crystal	symmetry	functional	result
YTe	P63/mmc, #194	DFT (PBE)	conventional cell volume (8 atoms) 235.4 Å³
ordered W0.5Mo0.5Te2	Pmn21, #31	PBE+D3(BJ)	conventional cell volume (12 atoms) 291.5 Å³
Sc2SrO4	Ama2, #40	rigid-ion Morse (force field)	conventional cell volume (Z = 4) 511.3 Å³
Al2RuPt	Fm-3m, #225	vdW-DF2	conventional cell volume 235.5 Å³; number of formula units Z 4
NbTaBaF6	P312, #149	PET-MAD-S 1.6 (machine-learned potential)	conventional cell volume (9 atoms) 135.5 Å³; volume per atom 15.05 Å³
PtCuGa4	P4/mmm	DFT (PBEsol)	conventional cell volume 99.01 Å³; number of atoms in the cell 6
SnGeO4	I-4m2	r2SCAN meta-GGA	conventional cell volume (12 atoms) 144.6 Å³; volume per atom 12.05 Å³
Zn2HgCd2Se5	R3m, #160	Stillinger-Weber (force field)	conventional cell volume (hexagonal axes) 769.5 Å³; number of atoms in the cell 30